At the HSEsol level, Rb2HfCl2I4 (space group C2/m) shows a unit cell volume of 667.7 Å³ and a number of formula units Z of 2.

At the DFT-HSE06 level, TiCo2Al5 intermetallic (space group I4/mmm) shows a unit cell volume (Z = 2) of 215.3 Å³.

At the PBEsol+D3 level, Cd4Se3O (space group P-43m) shows a unit cell volume (8 atoms) of 190.9 Å³.

According to DFT-r2SCAN, 1T-rhodium ditelluride (space group P-3m1) has a unit cell volume (Z = 1) of 74.18 Å³.

At the DFT-r2SCAN level, LiRhTiO4 (space group Pm) shows a unit cell volume (Z = 2) of 144.2 Å³ and a volume per atom of 10.30 Å³.

According to DFT-PBEsol, Ga5P4As (space group Cm) has a unit cell volume (20 atoms) of 411.7 Å³.

At the r2SCAN+U level, FeIn2TeO8 (space group Cmmm) shows a unit cell volume of 283.4 Å³ and a number of formula units Z of 2.

According to r2SCAN+rVV10, barium nickel oxide (BaNiO2) (space group Cmcm) has a unit cell volume (16 atoms) of 246.9 Å³.

At the DFT-r2SCAN level, PbSb2O6-type calcium metaantimonate (space group P-31m) shows a unit cell volume of 120.4 Å³ and a number of formula units Z of 1.

At the r2SCAN+SOC level, Sc3Ir3Rh3AlGa2 (space group Imm2) shows a unit cell volume of 357.2 Å³ and a number of formula units Z of 2.

At the DFT-r2SCAN level, Hf2ZrTa3Ti6 intermetallic (space group Cmmm) shows a unit cell volume of 451.5 Å³ and a number of formula units Z of 2.

According to PET-OMat-S (machine-learned potential), rubidium lithium chromium oxide (RbLiCrO4) (space group P6_3) has a unit cell volume (Z = 2) of 241.4 Å³ and a volume per atom of 17.24 Å³.

According to DFT-r2SCAN, titanium molybdenum germanide (Ti2MoGe) (space group P4/mmm) has a unit cell volume (Z = 1) of 62.32 Å³.

At the DFT-PBEsol level, BaSrZrTaO6 (space group P4/nmm) shows a unit cell volume of 275.5 Å³ and a number of formula units Z of 2.

According to r2SCAN+D3(BJ), beta-bismuth monoiodide has a unit cell volume of 654.1 Å³ and a number of atoms in the cell of 16.

According to DFT-PBEsol, ordered Cd0.5Zn0.5S (space group P3m1) has a unit cell volume of 87.70 Å³ and a number of atoms in the cell of 4.

According to HISS, CoAg intermetallic (space group P2_1/m) (remark: doubtful: it relaxed to a cell whose proportions differ from the given one's by over 8%) has a unit cell volume (Z = 2) of 62.55 Å³ and a volume per atom of 15.64 Å³.

At the DFT-PBEsol level, HfTiSi2O8 (space group Pmmm) shows a unit cell volume of 116.8 Å³, a number of formula units Z of 1 and a volume per atom of 9.732 Å³.

At the SevenNet-l3i5 (machine-learned potential) level, In5GeS4 (space group I4/m) shows a unit cell volume (Z = 2) of 449.2 Å³.

According to DFT-r2SCAN, cadmium iron telluride (CdFe2Te4) (space group I-4) has a unit cell volume of 446.7 Å³ and a number of formula units Z of 2.

At the DFT-PBEsol level, lanthanum gallium telluride (La2GaTe) (space group R-3m) shows a unit cell volume (hexagonal axes, 12 atoms) of 375.8 Å³.

According to DFT-r2SCAN, CaGa2Al6 intermetallic (space group P4/mmm) has a unit cell volume of 162.1 Å³ and a number of formula units Z of 1.

According to DFT-PBEsol, stishovite (SiO2) (space group P42/mnm) has a unit cell volume of 46.92 Å³ and a number of formula units Z of 2.

According to MACE-MPA-0 (machine-learned potential), cobalt rhodium nickel silicide (CoRhNi4Si6) (space group I4/mmm) has a unit cell volume of 273.4 Å³ and a number of atoms in the cell of 24.

At the rVV10 level, GeSe (space group R-3m) (remark: doubtful: it relaxed to a cell whose proportions differ from the given one's by over 8%) shows a unit cell volume (hexagonal axes) of 304.2 Å³ and a number of atoms in the cell of 12.

According to DFT-r2SCAN, iridium phosphide (IrP4) (space group P2_1/c) has a unit cell volume (10 atoms) of 156.3 Å³ and a volume per atom of 15.63 Å³.

At the DFT-r2SCAN level, Pt2Al2Sn intermetallic (space group P6_3/mmc) shows a unit cell volume (10 atoms) of 183.9 Å³.

At the r2SCAN+U level, cesium manganese oxide (Cs2MnO3) (space group Cmcm) shows a unit cell volume of 540.7 Å³ and a number of formula units Z of 4.

According to PW91, Cd (space group R-3m) has a unit cell volume (hexagonal axes) of 68.47 Å³, a number of atoms in the cell of 3 and a volume per atom of 22.82 Å³.

At the DFT-PBEsol level, TiRu2AgAl2 (space group Cmmm) shows a unit cell volume of 170.0 Å³ and a number of atoms in the cell of 12.

At the DFT-r2SCAN level, Zr3Pd2Cu intermetallic (space group P4/mmm) shows a unit cell volume (6 atoms) of 108.7 Å³.

According to DFT-r2SCAN, calcium silver copper silicide (CaAgCuSi2) (space group F222) has a unit cell volume (Z = 4) of 351.9 Å³.